Computed values

r2SCAN run on tetragonal praseodymium iron germanide PrFeGe3 [I4mm] finished: one-dimensional rms displacement of Pr atoms at 298 K = 0.084 Å, one-dimensional rms displacement of Fe atoms at 298 K = 0.071 Å, one-dimensional rms displacement of Ge atoms at 298 K = 0.090 Å
r2SCAN run on zinc-blende silicon carbide finished: one-dimensional rms displacement of Si atoms at 298 K = 0.049 Å, one-dimensional rms displacement of C atoms at 298 K = 0.054 Å
r2SCAN+U run on tetragonal chromium rhenium oxide Cr2ReO6 [P42/mnm] finished: one-dimensional rms displacement of Cr atoms at 298 K = 0.052 Å, one-dimensional rms displacement of Re atoms at 298 K = 0.046 Å, one-dimensional rms displacement of O atoms at 298 K = 0.065 Å
r2SCAN run on monoclinic cesium molybdenum oxide Cs2Mo3O10 [C2/c] finished: one-dimensional rms displacement of Cs atoms at 298 K = 0.174 Å, one-dimensional rms displacement of Mo atoms at 298 K = 0.141 Å, one-dimensional rms displacement of O atoms at 298 K = 0.187 Å
r2SCAN+rVV10 run on monoclinic PdSiS3 [C2/m] finished: one-dimensional rms displacement of Pd atoms at 298 K = 0.105 Å, one-dimensional rms displacement of Si atoms at 298 K = 0.109 Å, one-dimensional rms displacement of S atoms at 298 K = 0.114 Å
r2SCAN run on BiAsO4 [P21/c] finished: one-dimensional rms displacement of Bi atoms at 298 K = 0.094 Å, one-dimensional rms displacement of As atoms at 298 K = 0.074 Å, one-dimensional rms displacement of O atoms at 298 K = 0.105 Å
r2SCAN+rVV10 run on TaS4 [C2/c] finished: one-dimensional rms displacement of Ta atoms at 298 K = 0.109 Å, one-dimensional rms displacement of S atoms at 298 K = 0.131 Å
r2SCAN run on rhombohedral bismuth rhodium oxide BiRhO3 [R3c] finished: one-dimensional rms displacement of Bi atoms at 298 K = 0.075 Å, one-dimensional rms displacement of Rh atoms at 298 K = 0.059 Å, one-dimensional rms displacement of O atoms at 298 K = 0.081 Å
r2SCAN+U run on monoclinic CaLaFeTiO6 [Pc] finished: one-dimensional rms displacement of Ca atoms at 298 K = 0.085 Å, one-dimensional rms displacement of La atoms at 298 K = 0.074 Å, one-dimensional rms displacement of Fe atoms at 298 K = 0.062 Å, one-dimensional rms displacement of Ti atoms at 298 K = 0.062 Å, one-dimensional rms displacement of O atoms at 298 K = 0.081 Å
r2SCAN run on 6H-perovskite Ba3ZnRu2O9 finished: one-dimensional rms displacement of Ba atoms at 298 K = 0.084 Å, one-dimensional rms displacement of Zn atoms at 298 K = 0.076 Å, one-dimensional rms displacement of Ru atoms at 298 K = 0.061 Å, one-dimensional rms displacement of O atoms at 298 K = 0.092 Å
r2SCAN run on rhombohedral TlTi2(PO4)3 [R-3c] finished: one-dimensional rms displacement of Tl atoms at 298 K = 0.162 Å, one-dimensional rms displacement of Ti atoms at 298 K = 0.065 Å, one-dimensional rms displacement of P atoms at 298 K = 0.066 Å, one-dimensional rms displacement of O atoms at 298 K = 0.104 Å
r2SCAN run on α-silver(II) fluoride [Pbca] finished: one-dimensional rms displacement of Ag atoms at 298 K = 0.105 Å, one-dimensional rms displacement of F atoms at 298 K = 0.138 Å
r2SCAN run on purple plague (AuAl2) finished: one-dimensional rms displacement of Au atoms at 298 K = 0.077 Å, one-dimensional rms displacement of Al atoms at 298 K = 0.085 Å
r2SCAN run on alpha-zinc orthovanadate finished: one-dimensional rms displacement of Zn atoms at 298 K = 0.085 Å, one-dimensional rms displacement of V atoms at 298 K = 0.067 Å, one-dimensional rms displacement of O atoms at 298 K = 0.086 Å
r2SCAN run on tetragonal cobalt digermanide [I4/mcm] finished: one-dimensional rms displacement of Co atoms at 298 K = 0.086 Å, one-dimensional rms displacement of Ge atoms at 298 K = 0.077 Å
r2SCAN run on monoclinic lanthanum copper oxide La3CuO6 [P2/m] finished: one-dimensional rms displacement of La atoms at 298 K = 0.071 Å, one-dimensional rms displacement of Cu atoms at 298 K = 0.067 Å, one-dimensional rms displacement of O atoms at 298 K = 0.087 Å
r2SCAN run on TlSe-type KInS2 finished: one-dimensional rms displacement of K atoms at 298 K = 0.149 Å, one-dimensional rms displacement of In atoms at 298 K = 0.116 Å, one-dimensional rms displacement of S atoms at 298 K = 0.119 Å
r2SCAN+rVV10 run on orthorhombic cesium gold telluride CsAuTe [Pmma] finished: one-dimensional rms displacement of Cs atoms at 298 K = 0.176 Å, one-dimensional rms displacement of Au atoms at 298 K = 0.163 Å, one-dimensional rms displacement of Te atoms at 298 K = 0.160 Å
r2SCAN+rVV10 run on tetragonal magnesium aluminum telluride MgAl2Te4 [I-4] finished: one-dimensional rms displacement of Mg atoms at 298 K = 0.132 Å, one-dimensional rms displacement of Al atoms at 298 K = 0.117 Å, one-dimensional rms displacement of Te atoms at 298 K = 0.117 Å
r2SCAN run on alpha-NaFeO2-type SrHfN2 [R-3m] finished: one-dimensional rms displacement of Sr atoms at 298 K = 0.068 Å, one-dimensional rms displacement of Hf atoms at 298 K = 0.065 Å, one-dimensional rms displacement of N atoms at 298 K = 0.068 Å
r2SCAN+U run on inverse spinel nickel ferrite [Imma] finished: one-dimensional rms displacement of Ni atoms at 298 K = 0.064 Å, one-dimensional rms displacement of Fe atoms at 298 K = 0.064 Å, one-dimensional rms displacement of O atoms at 298 K = 0.071 Å
r2SCAN run on rhombohedral Sr6BiAl(BO3)6 [R-3] finished: one-dimensional rms displacement of Sr atoms at 298 K = 0.087 Å, one-dimensional rms displacement of Bi atoms at 298 K = 0.078 Å, one-dimensional rms displacement of Al atoms at 298 K = 0.070 Å, one-dimensional rms displacement of B atoms at 298 K = 0.079 Å, one-dimensional rms displacement of O atoms at 298 K = 0.095 Å
r2SCAN+rVV10 run on tetragonal calcium bismuth telluride Ca4Bi2Te [I-42d] finished: one-dimensional rms displacement of Ca atoms at 298 K = 0.114 Å, one-dimensional rms displacement of Bi atoms at 298 K = 0.099 Å, one-dimensional rms displacement of Te atoms at 298 K = 0.107 Å
r2SCAN run on Sr2ZnO3 [C2/c] finished: one-dimensional rms displacement of Sr atoms at 298 K = 0.087 Å, one-dimensional rms displacement of Zn atoms at 298 K = 0.078 Å, one-dimensional rms displacement of O atoms at 298 K = 0.099 Å